Calculated properties

La4Cu6MnS10 [P-1] was studied in revPBE+D3 (remark: D3 may have made this false), where its cell volume (Z = 1) equals 382.8 Å³.
Within PET-OMat-S (machine-learned potential), SrCO3 [R32, no. 155] is found to have a conventional cell volume (hexagonal axes) of 224.2 Å³ and a number of atoms in the cell of 15.
SrCaIr2Al6 [Amm2] was studied in PET-OMat-S (machine-learned potential), where its conventional cell volume equals 408.7 Å³ and its number of atoms in the cell equals 20.
InN [F-43m, no. 216] was studied in r²SCAN, where its cell volume (8 atoms) equals 125.3 Å³ and its volume per atom equals 15.66 Å³.
Within PET-OMAD-S (machine-learned potential), ordered Ga0.5Al0.25In0.25P [Cm, no. 8] is found to have a unit-cell volume of 345.0 Å³, a number of atoms in the cell of 16 and a volume per atom of 21.56 Å³.
Within PBE, ZnHgS2 [R3m, no. 160] is found to have a cell volume (hexagonal axes) of 281.0 Å³ and a number of formula units Z of 3.
Within r²SCAN, NaBaSb [P4/nmm, no. 129] is found to have a unit cell volume of 213.4 Å³ and a number of atoms in the cell of 6.
Fe2AsO5 [Imma] was studied in PBEsol, where its unit cell volume (32 atoms) equals 386.0 Å³.